Formula & Method & Unit cell volume [Å³] & Number of atoms in the cell \\
\hline
colinowensite (Han purple) & r²SCAN+U & 2243 & 160 \\